DFT results

## CaTi₂SnO₆ in Amm2
r2SCAN results
conduction-band effective mass: 1.50 m0

## K₂PuO₄(O₂) in C2/m
r2SCAN results
unsigned on-site spin magnetic moment (Pu, w/ SOC): 0.84 μ_B
total spin mag. moment incl. SO coupling: 1.93 μB per formula unit

## NiMn(PO₄)₂ in P2₁/m
r2SCAN+U results
mean atomic volume: 10.6 Å^3/atom

## zinc-blende InP, potassium interstitial migration, 1+ charge state
r2SCAN results
migration barrier for 3D diffusion: 1.29 eV

## Ca(OH)Cl in P6₃mc, sulfur-on-chlorine substitution
HSE06 results
remark: further charges may be stable
E(3+/+) - E_VBM: 1.51 eV
E_CBM - E(3+/+): 5.39 eV
E(+/0) - E_VBM: 2.27 eV
E_CBM - E(+/0): 4.62 eV
E(0/-) - E_VBM: 2.66 eV
E_CBM - E(0/-): 4.23 eV

## Co₂GaGe in P4/mmm
r2SCAN results
Curie temperature T_C: 336 K
MFA critical temperature T_c: 435 K
Weiss temperature: 435 K
magnon bandwidth W: 607 meV

## Au₄TiCu in Amm2, superlattice period 1 + 1
PBEsol results
ΔH_f: -0.17 eV/atom

## C₁₇H₁₆O₂S in P1̄
HSE06 results
calculated band gap: 3.87 eV

## Na2SnO2 in P-1, (011) surface
r2SCAN+rVV10 results
surface energy γ: 0.30 J/m²

## NaClO₄·2H₂O in P1̄
r2SCAN and r2SCAN+rVV10 results
highest polar longitudinal optical phonon frequency: 3767 cm^-1

## CoNiCu₆ in Cmmm
EAM (force field) results
softest optical mode frequency at q = 0 (negative if unstable): -76.85 cm^-1

## Ti₂GaC in R3m
r2SCAN results
ΔH_f: -0.82 eV/atom

## Ir₂CuAl in Fm3̄m
HSE06 results
softest optical mode frequency at q = 0 (negative if unstable): 138.4 cm^-1

## MnPd₁₂In₃ in P4/mmm
r2SCAN results
remark: metallic, and in good metals electrons carry most of the heat
K/G: 3.64
longitudinal acoustic velocity: 4.45 km/s
v_t: 2.00 km/s
mean acoustic wave velocity: 2.25 km/s
characteristic Debye temperature Θ: 268 K
glass limit of κ_lat: 0.75 W m-1 K-1

## ZnIn₂SnO₆ in R3, calculated at 300 K
r2SCAN results
wavenumber below which vibrational modes carry 50% of the heat current: 57 cm^-1
wavenumber below which vibrational modes carry 90% of the heat current: 146 cm^-1

## PtNi₂Ga in I4̄m2, (100) face, 5.6 Å slab
HSE06 results
remark: doubtful: it includes the strain energy of another functional's geometry
surface energy γ: 1.90 J/m²

## K₈Sb₂Se in Immm, 121Sb Mössbauer parameters
r2SCAN+rVV10 results
Sb isomer shift relative to InSb: 1.18 mm/s
Sb Mössbauer quadrupole coupling constant e²qQ: 2.68 mm/s
electric field gradient V_zz at Sb: -6.11 ×10²¹ V/m²
EFG asymmetry (Sb): 0.16

## ZrMn₄In in F4̄3m, niobium-on-zirconium substitution, site fraction 1/4
PBEsol+DMFT results
largest persistent d-electron local moment in the paramagnet: 1.158 μ_B
maximum instantaneous local moment of a d shell: 2.317 μ_B

## RbFeBr3 in C2/c
HSE06 results
calculated band gap: 3.79 eV

## Ti₂Rh₃Zn in P3̄m1
r2SCAN results
reflectance at a wavelength of 450 nm: 52 %
reflectance at a wavelength of 550 nm: 49 %
reflectance at a wavelength of 633 nm: 47 %
reflectance at a wavelength of 650 nm: 48 %

## BaLa₂Se₄ in I4̄2d, valence-band holes
r2SCAN+SOC results
Seebeck coefficient S at T = 900 K and doping concentration 1e+18 cm⁻³: 742 μV/K
Seebeck coefficient S at T = 900 K and doping concentration 1e+19 cm⁻³: 544 μV/K
Seebeck coefficient S at T = 900 K and doping concentration 1e+20 cm⁻³: 348 μV/K
Seebeck coefficient S at T = 900 K and doping concentration 1e+21 cm⁻³: 159 μV/K

## CeRu2Si2 in I4/mmm, (103) surface, ending in Ru over Si
r2SCAN results
outward relaxation of surface Ru atoms relative to the slab center: -0.16 angstrom

## CsInTe₂ in C2/c, lattice parameters and atomic positions from r2SCAN+rVV10
G0W0 from HSE06 results
calculated band gap: 2.92 eV
experiment: CsInTe2 (I4/mcm): band gap = 2.16 eV

## Sr₃BN₃ in P4/mmm
r2SCAN shifted to the HSE06 gap results
static index of refraction (electronic only): 2.24
ε_∞: 5.00
index of refraction at 589 nm: 2.50
Δn(λ → ∞): 0.507
Δn at 589 nm: 0.815
optical absorption edge at 1 μm⁻¹ (direct transitions only): 1.88 eV